DFT results

| Crystal | Space group | Theory | Formation energy relative to the convex hull [meV per atom] | Atomization energy per atom [eV per atom] | Density of states at the Fermi energy [per eV per atom] | γ_band [mJ/(mol K²)] | Crystal density [g/cm^3] |
|---|---|---|---|---|---|---|---|
| LaRh2Cu3 | P6/mmm | r2SCAN meta-GGA | 79 | 4.70 | 0.82 | 11.58 | 9.27 |